Simulation summary

Y<sub>6</sub>GaS<sub>4</sub> (space group Cmcm)
functional: r²SCAN
mean Bader basin volume (Y): 17.4 Å³
mean Bader basin volume (Ga): 38.8 Å³
mean Bader basin volume (S): 26.9 Å³

BeMnSiO<sub>4</sub>(OH) (space group P2<sub>1</sub>/c)
functional: HSE06
calculated band gap: 3.8 eV

Sr<sub>2</sub>BiVO<sub>6</sub> (space group Cmc2<sub>1</sub>), electrons in the conduction band
functional: HSE06 with spin–orbit coupling
Seebeck coefficient at 300 K (doping 1e+18 per cm³): -601 μV/K
Seebeck coefficient at 300 K (doping 1e+19 per cm³): -403 μV/K
Seebeck coefficient at 300 K (doping 1e+20 per cm³): -208 μV/K
Seebeck coefficient at 300 K (doping 1e+21 per cm³): -39 μV/K

MgPt9Sn2 (space group P4/mmm)
functional: r²SCAN
states at the Fermi level: 0.59 per eV per atom

FeCo<sub>5</sub>Pt<sub>6</sub> (space group Immm)
functional: r²SCAN
mean Bader basin volume (Fe): 9.7 Å³
mean Bader basin volume (Co): 10.1 Å³
mean Bader basin volume (Pt): 16.9 Å³

BeZnSnGeP₄ (space group Ama2)
functional: LDA
remark: doubtful: it includes the strain energy of another functional's geometry
energy relative to the I-4 order: 27.68 meV/atom

Ag<sub>2</sub>CdSiSe<sub>3</sub>S (space group Cm), H<sub>i</sub>
functional: HSE06
transition level above valence band (+1/-1): 1.19 eV
transition level below conduction band (+1/-1): 0.32 eV

Ba<sub>4</sub>Zn<sub>3</sub>F<sub>14</sub> (space group P-62m), electrons in the conduction band
functional: HSE06 with spin–orbit coupling
Seebeck coefficient at 900 K (doping 1e+18 per cm³): -563 μV/K
Seebeck coefficient at 900 K (doping 1e+19 per cm³): -366 μV/K
Seebeck coefficient at 900 K (doping 1e+20 per cm³): -179 μV/K